Simulation summary

| Crystal | Space group | Theory | Result |
|---|---|---|---|
| SrInAlS4 | #63 | r2SCAN+rVV10 and r2SCAN | conduction-band Fröhlich electron–phonon coupling constant 1.50; conduction-band polaron binding energy 44 meV; polaron mass for electrons 0.39 m_0; hole Fröhlich coupling constant 3.43; hole polaron binding energy 112 meV; effective longitudinal optical phonon frequency 29 meV |
| Zn2(BO3)(OH) | #4 | DFT-r2SCAN | conduction-band Fröhlich electron–phonon coupling constant 2.07; conduction-band polaron binding energy 126 meV; polaron mass for electrons 0.70 m_0; hole Fröhlich coupling constant 5.52; effective longitudinal optical phonon frequency 59 meV |